cubic intermetallic Au2HfAl (Fm-3m, #225)
functional: r²SCAN
volume of the unit cell (Z = 4): 284.0 Å³
volume per atom: 17.75 Å³

hexagonal intermetallic MgScGa (P6_3/mmc, #194)
functional: r2SCAN+D3(BJ)-ATM
cell volume V: 113.4 Å³
number of atoms in the cell: 6

cubic Li4Zn4Sb3P (P-43m, #215)
functional: PET-MAD-S 1.6 (machine-learned potential)
volume of the conventional unit cell: 236.0 Å³
number of formula units Z: 1

trigonal mercury cadmium zinc telluride (HgCd2Zn3Te6) (P3m1, #156)
functional: PET-OMat-S (machine-learned potential)
unit cell volume (12 atoms): 395.8 Å³

Mn2FeGa (Fm-3m)
functional: r²SCAN
volume of the unit cell: 211.7 Å³
number of atoms in the cell: 16

monoclinic SnGeTe2 (Pm, #6)
functional: r2SCAN+rVV10
unit cell volume (4 atoms): 120.5 Å³
volume per atom: 30.12 Å³

triclinic indium titanium selenide (In2TiSe5) (P-1, #2)
functional: r2SCAN+rVV10
unit cell volume (16 atoms): 406.7 Å³

Na5PS4Cl2 (Amm2)
functional: r2SCAN+rVV10
volume of the unit cell (24 atoms): 561.1 Å³
volume per atom: 23.38 Å³

wurtzite boron monophosphide (P6_3mc, #186)
functional: r²SCAN
conventional cell volume: 46.55 Å³
number of formula units Z: 2

rhombohedral Eu3O2(OH)2 (R-3m, #166)
functional: PBE
volume of the unit cell (hexagonal axes): 384.2 Å³
number of formula units Z: 3
volume per atom: 14.23 Å³

tetragonal lithium thorium bismuth sulfide (LiThBiS) (P4/nmm, #129)
functional: r²SCAN
conventional cell volume: 199.8 Å³
number of atoms in the cell: 8

monoclinic Ga2STe2 (Cm, #8)
functional: PBEsol
unit cell volume (Z = 2): 279.1 Å³
volume per atom: 27.91 Å³

tetragonal magnesium zinc chloride (MgZnCl4) (P-4m2, #115)
functional: r2SCAN+D3(BJ)
unit-cell volume: 147.2 Å³
number of formula units Z: 1

LuIrCoIn (Imm2)
functional: r²SCAN
unit cell volume (8 atoms): 133.7 Å³

tetragonal ZnIn2S4 (zinc thioindate) (I-42d, #122)
functional: PBE
volume of the unit cell (28 atoms): 674.0 Å³

tetragonal intermetallic PtAu3Pd2Cu6 (I4mm, #107)
functional: r²SCAN
cell volume V (Z = 2): 334.1 Å³